{"formula": "AgRh2Ir3Sb4Te8", "sg": "P-3", "xc": "r2SCAN+rVV10", "unit-cell volume [Å³]": 829.1, "number of formula units Z": 2}
{"formula": "HfSn2GeO8", "sg": "Pmmm", "xc": "PBEsol", "unit-cell volume (Z = 1) [Å³]": 139.7}
{"formula": "LaCuOSe", "sg": "P4/nmm", "xc": "rev-vdW-DF2", "unit-cell volume [Å³]": 146.5, "number of atoms in the cell": 8, "volume per atom [Å³]": 18.31}
{"formula": "TiVMo2N4", "sg": "P3m1", "xc": "r²SCAN", "unit-cell volume (8 atoms) [Å³]": 76.61, "volume per atom [Å³]": 9.576}
{"formula": "Sc2Al3SiGe", "sg": "Cm", "xc": "SevenNet-0 (machine-learned potential)", "unit-cell volume [Å³]": 248.3, "number of formula units Z": 2}
{"formula": "Pb2Sn2SeTe3", "sg": "C2/m", "xc": "r²SCAN", "unit-cell volume [Å³]": 515.3, "number of atoms in the cell": 16, "volume per atom [Å³]": 32.20}
{"formula": "La2ZrO5", "sg": "Pmmn", "xc": "r²SCAN", "unit-cell volume [Å³]": 517.8, "number of atoms in the cell": 32}
{"formula": "PdSb2", "sg": "Pa-3", "xc": "PBE", "unit-cell volume [Å³]": 287.6, "number of formula units Z": 4, "volume per atom [Å³]": 23.97}